1. AuBe5-type Pt5U: DFT (PBEsol) unit cell volume 402.5 Å³, number of formula units Z 4
2. KNb3O8 (potassium triniobate) in Cmcm, #63: r2SCAN meta-GGA unit cell volume (48 atoms) 726.2 Å³
3. Ba2ZrSnO6 in I4/m: mBEEF unit cell volume (20 atoms) 290.9 Å³, volume per atom 14.55 Å³
4. CuIn5 in P4/mmm: HSE06 hybrid DFT unit cell volume (6 atoms) 141.9 Å³, volume per atom 23.66 Å³
5. Zn2SnRb2Te4 in C2/m, #12: PET-MAD-S 1.6 (machine-learned potential) unit cell volume 616.0 Å³, number of formula units Z 2
6. CdPb4Se5 in I4/m, #87: PET-MAD-S 1.6 (machine-learned potential) unit cell volume (Z = 2) 565.7 Å³, volume per atom 28.29 Å³
7. SrAu5 in P6/mmm: SCAN+rVV10 unit cell volume 123.3 Å³, number of formula units Z 1
8. InLiGeS4 in I-4, #82: GAM unit cell volume (Z = 2) 350.8 Å³, volume per atom 25.06 Å³